Computed values

r²SCAN+rVV10 run on tetragonal lanthanum copper oxyselenide (100)/orthorhombic LaOS(201) interface finished: work of separation = 0.988 J/m², shortest distance across = 2.05 Å, interface dipole = -0.0525 eV
r²SCAN+rVV10 run on Pm-3n Cr3Si(110) on Pnma YF3(010) (remark: this method failed a lab check: work of separation) finished: work of separation = 1.18 J/m²
r²SCAN+rVV10 run on β-SiB3(100)/cubic lead telluride (100) interface finished: work of separation = 1.74 J/m², shortest distance across = 2.25 Å, interface dipole = 0.777 eV
r²SCAN+rVV10 run on antimony(0001) on SrO-terminated cubic perovskite-type strontium titanate (001) (remark: this method failed a lab check: a work of adhesion's change between two substrates) finished: work of separation = 0.360 J/m², work of adhesion (at most twice the metal's surface energy) = 0.364 J/m²
r²SCAN+rVV10 run on tetragonal bismuth oxychloride (001)/titanium dioxide (112) (I41/amd) interface finished: work of separation = 0.459 J/m², shortest distance across = 2.76 Å, interface dipole = -0.312 eV
r²SCAN+rVV10 run on cubic ytterbium(100)/cubic zirconium carbide (100) interface finished: work of separation = 1.86 J/m², shortest distance across = 2.47 Å, contact potential = -1.24 eV
r²SCAN+rVV10 run on I4/mmm NbGa3(101) on P21/c La2SiO5(10-1) (remark: this method failed a lab check: work of separation) finished: work of separation = 1.25 J/m²
r²SCAN+rVV10 run on cubic zinc sulfide (110)/orthorhombic disilicon dinitride oxide (110) interface finished: work of separation = 0.76 J/m², shortest distance across = 1.95 Å, interface dipole = -0.78 eV
r²SCAN+rVV10 run on cubic YPd3(111)/L10 NbIr(101) interface finished: work of separation = 3.94 J/m², shortest distance across = 2.74 Å, contact potential = -0.26 eV
r²SCAN+rVV10 run on Im-3m Nb(110) on I4/mmm WSi2(110), fit 4 finished: work of separation = 4.81 J/m², shortest distance across = 2.65 Å, contact potential = 0.373 eV
r²SCAN+rVV10 run on cubic magnesium sulfide (100)/cubic cadmium sulfide (100) interface finished: work of separation = 0.441 J/m², shortest distance across = 2.65 Å, interface dipole = -0.623 eV
r²SCAN+rVV10 run on cubic sodium chloride (100)/tetragonal copper tungsten sulfide (001) interface finished: work of separation = 0.27 J/m², shortest distance across = 3.02 Å, interface dipole = 0.02 eV
r²SCAN+rVV10 run on zinc-blende zinc telluride (110)/monoclinic neodymium diselenide (100) interface, fit 2 finished: work of separation = 0.559 J/m², shortest distance across = 2.56 Å, interface dipole = 0.237 eV
r²SCAN+rVV10 run on hexagonal molybdenum diselenide (0001)/tetragonal copper cadmium germanium selenide (001) interface finished: work of separation = 0.335 J/m², shortest distance across = 2.53 Å, interface dipole = -0.272 eV
r²SCAN+rVV10 run on trigonal BaMg2As2(0001)/tetragonal Ga2AsP(100) [zincblende (110)] interface finished: work of separation = 0.90 J/m², shortest distance across = 2.46 Å, interface dipole = -1.40 eV
r²SCAN+rVV10 run on tetragonal Ba2HfS4(101)/rhombohedral Ca2PI(0001) interface finished: work of separation = 0.459 J/m², shortest distance across = 2.85 Å, interface dipole = -0.701 eV
r²SCAN+rVV10 run on hexagonal zinc oxide (10-10)/cubic scandium nitride (100) interface finished: work of separation = 1.42 J/m², shortest distance across = 2.09 Å, interface dipole = 1.29 eV
r²SCAN+rVV10 run on cubic cesium fluoride (100)/cubic cesium lead bromide (100) interface finished: work of separation = 0.382 J/m², shortest distance across = 2.54 Å, interface dipole = -2.30 eV
r²SCAN+rVV10 run on rhombohedral antimony(01-15)/fergusonite praseodymium niobate (22-1) interface (remark: this method failed a lab check: work of separation) finished: work of separation = 0.38 J/m²
r²SCAN+rVV10 run on copper(001) on orthorhombic perovskite-type strontium hafnate (001) (remark: this method failed a lab check: a work of adhesion's change between two substrates) finished: work of separation = 1.23 J/m², work of adhesion (at most twice the metal's surface energy) = 1.23 J/m², contact angle = 113 degrees
r²SCAN+rVV10 run on orthorhombic Ru5Si3(110)/fcc silver(110) interface finished: work of separation = 3.01 J/m², shortest distance across = 2.35 Å, contact potential = 0.456 eV
r²SCAN+rVV10 run on orthorhombic YCuS2(100)/cubic indium phosphide (110) interface finished: work of separation = 0.48 J/m², shortest distance across = 2.17 Å, interface dipole = -0.21 eV
r²SCAN+rVV10 run on fcc nickel(110)/orthorhombic zinc orthostannate (010) [spinel (110)] interface (remark: this method failed a lab check: work of separation) finished: work of separation = 2.67 J/m²
r²SCAN+rVV10 run on rock-salt sodium iodide (110)/marcasite-type osmium diantimonide (110) interface finished: work of separation = 0.340 J/m², shortest distance across = 3.07 Å, interface dipole = -0.210 eV